Computed values

Within r2SCAN meta-GGA, Mg4ZrRh5 in P4/mmm is found to have a Zr 4d electron count per atom (filled states) of 2.9, a centre of gravity of the occupied Zr 4d states with respect to the Fermi energy of -3.14 eV, a Rh 4d electron count per atom (filled states) of 8.7 and a centre of gravity of the occupied Rh 4d states with respect to the Fermi energy of -2.11 eV. Within r2SCAN meta-GGA, HoIr3B2 in P6/mmm is found to have a Ho 5d electron count per atom (filled states) of 2.1, a centre of gravity of the occupied Ho 5d states with respect to the Fermi energy of -3.35 eV, an Ir 5d electron count per atom (filled states) of 7.8, a centre of gravity of the occupied Ir 5d states with respect to the Fermi energy of -3.77 eV, a B 2p electron count per atom (filled states) of 2.5 and a centre of gravity of the occupied B 2p states with respect to the Fermi energy of -5.14 eV.